DFT results

crystal  space group  system  functional  remark  result
orthorhombic magnesium tin nitride  -  Va(N) center, 4a (0.09, 0.13, 0.38)  HSE  -  (3+/2+) CTL above the VBM 0.04 eV; (3+/2+) CTL below the CBM 2.23 eV; (2+/+) CTL above the VBM 0.12 eV; (2+/+) CTL below the CBM 2.15 eV; (+/0) CTL above the VBM 2.24 eV; (+/0) CTL below the CBM 0.03 eV
cerium hafnium vanadium nitride (Ce2HfVN5)  Cmc21  -  r²SCAN  -  Fermi-level DOS projected onto Ce 5d orbitals (per eV per Ce atom) 0.18; Fermi-level DOS projected onto Ce 4f orbitals (per eV per Ce atom) 1.51; Fermi-level DOS projected onto Hf 5d orbitals (per eV per Hf atom) 0.17; Fermi-level DOS projected onto V 3d orbitals (per eV per V atom) 0.59; Fermi-level DOS projected onto N 2p orbitals (per eV per N atom) 0.049
lithium calcium yttrium bromide (LiCaYBr6)  P-31c  Va(Li) center  r2SCAN+rVV10 with HSE06 band edges  further charges may be stable  number of unpaired electrons in the 0 charge state 1; number of unpaired electrons in the -1 charge state 0.00
potassium neodymium tungstate (KNdW2O8)  C2/m  (11-1)-oriented surface, top layer O, then O, O and WO2, from the bulk band edges  r²SCAN  4f levels left out  VBM depth below vacuum 7.08 eV
MoCrCN  P-3m1  -  PBEsol+DMFT  -  maximum PM-phase persistent d-shell moment 0.120 Bohr magnetons; largest instantaneous d-electron local moment 1.868 Bohr magnetons; ratio of the quasiparticle effective mass to the band mass 1.162
Mo3Te4  R-3  -  r²SCAN  -  mean force-constant self-term for Mo 226 N/m; mean force-constant self-term for Te 113 N/m
calcium thorium hydride (CaThH4)  P4/mmm  -  r²SCAN  -  optical reflectivity R at 450 nm 16 %; optical reflectivity R at 550 nm 32 %; optical reflectivity R at 633 nm 38 %; optical reflectivity R at 650 nm 41 %
PbFe3PO14SH6  R3m  -  HSE  -  calculated lowest direct bandgap 3.74 eV; bandgap calculated with spin–orbit coupling (SOC) 3.73 eV
niobium rhodium selenide (Nb2RhSe6)  C2/m  -  r2SCAN+rVV10  -  rhodium electric field gradient (Vzz) 6.44 ×10²¹ V/m²; asymmetry parameter η of the Rh EFG tensor 0.54; niobium electric field gradient (Vzz) 2.68 ×10²¹ V/m²; asymmetry parameter η of the Nb EFG tensor 0.61; abs(CQ) for Nb 20.7 MHz; highest ν_NQR(Nb) 3.35 MHz
intermetallic BaYZn2  P4/mmm  -  r²SCAN  -  average QTAIM charge of Ba 1.04 e; average QTAIM charge of Y 1.48 e; average QTAIM charge of Zn -1.26 e
intermetallic TaOs3  Pm-3m  -  r²SCAN  -  density of states N(E) averaged over approximately EF ± 0.2 eV 0.964 states/eV per atom; average electron speed at the Fermi level 4.989 10⁵ m/s; intraband plasma frequency ωp (isotropic average) 7.826 eV; direction-averaged ρλ 5.486 10⁻¹⁶ Ω m²
NiHfAsO6  P42nm  -  r2SCAN+U  -  relative change in magnetic moment per unit volumetric strain, (dM/M)/(dV/V) 2.98; bulk modulus −V(∂P/∂V) 184 GPa
intermetallic ScAg2In  P63/mmc  -  r²SCAN  -  interband ε2 at 3 eV 14; interband ε2 at 5 eV 6.4
intermetallic FeCo5Ga2  I4/mmm  -  r²SCAN  -  G-modulus 91 GPa; tensile modulus 235 GPa
intermetallic ZrRuOsAl  F-43m  -  GGA-PBEsol  without LO-TO splitting  ω_max(Γ) 295 cm⁻¹
defect chalcopyrite ZnGa2S4  I-4  holes  r2SCAN + SOC  -  S at carrier concentration 1e+18 cm⁻³ and T = 600 K 742 uV/K; S at carrier concentration 1e+19 cm⁻³ and T = 600 K 544 uV/K; S at carrier concentration 1e+20 cm⁻³ and T = 600 K 348 uV/K; S at carrier concentration 1e+21 cm⁻³ and T = 600 K 166 uV/K